Simulation summary

Formula, Space group, Theory, Result
L21 Rh2CuSn, -, HSEsol+SOC, conventional cell volume (Z = 4) 225.9 Å³; volume per atom 14.12 Å³
alpha-tungsten monoboride, -, PBE, conventional cell volume (16 atoms) 167.6 Å³
Ta2MoPt, P4/mmm, HSE06, conventional cell volume (4 atoms) 66.35 Å³; volume per atom 16.59 Å³
tetragonal NbCrCo2, "I4/mmm, tetragonal", r2SCAN, conventional cell volume (Z = 4) 211.0 Å³; volume per atom 13.19 Å³
trigonal AgPH2, "P3121, trigonal", r2SCAN, conventional cell volume (12 atoms) 198.2 Å³
cubic Cs2NaAsF6, "Fm-3m, cubic", SevenNet-l3i5 (machine-learned potential), conventional cell volume (Z = 4) 737.1 Å³
cubic mercuric telluride, "F-43m, cubic", revTPSS, conventional cell volume (Z = 4) 283.2 Å³
Hg3Al3Sb3SO2, Cm, r2SCAN, conventional cell volume 648.4 Å³; number of formula units Z 2
orthorhombic NaHgPO4, "Cmcm, orthorhombic", r2SCAN, conventional cell volume (28 atoms) 355.6 Å³
HfTiAsP, P63mc, PET-OMat-S (machine-learned potential), conventional cell volume 141.1 Å³; number of formula units Z 2
Pd3Pb2Se2, R-3m, r2SCAN, conventional cell volume (hexagonal axes) 456.3 Å³; number of formula units Z 3
tetragonal SrIrPdGe2, "P4/nmm, tetragonal", r2SCAN, conventional cell volume (10 atoms) 193.4 Å³